Calculated properties

Q: What does r²SCAN+U give for the radium manganese fluoride RaMnF5 [P2_12_12_1, orthorhombic]?
A: The cell volume V is 420.8 Å³ and the number of formula units Z is 4.

Q: What does rev-vdW-DF2 give for ordered Mo0.5W0.5O3 [P-1, triclinic]?
A: The cell volume V (16 atoms) is 204.0 Å³.

Task: estimate the PET-OMat-S (machine-learned potential) result for Fe3Se4 [C2/m].
Answer: volume of the unit cell 230.8 Å³ and number of atoms in the cell 14

Q: What does DFT-PBEsol give for the mercury scandium fluoride HgScF4 [R-3m, rhombohedral]?
A: The volume of the unit cell (hexagonal axes, Z = 3) is 250.9 Å³ and the volume per atom is 13.94 Å³.

Task: estimate the DFT-PBEsol result for the magnesium cadmium zinc sulfide MgCd2ZnS4 [Pm, monoclinic].
Answer: volume of the conventional unit cell 181.5 Å³, number of atoms in the cell 8 and volume per atom 22.68 Å³

Task: estimate the DFT (LDA) result for the Rh-Cu compound RhCu [P4/mmm, tetragonal].
Answer: volume of the unit cell (Z = 1) 24.61 Å³

Q: What does DFT-r2SCAN give for HfVAl6 [P4/mmm]?
A: The volume of the unit cell is 125.9 Å³ and the number of formula units Z is 1.

Task: estimate the PET-OMat-S+D3(BJ) (machine-learned potential) result for the calcium sodium sulfide CaNa2S2 [P-3m1, trigonal].
Answer: volume of the unit cell (5 atoms) 109.8 Å³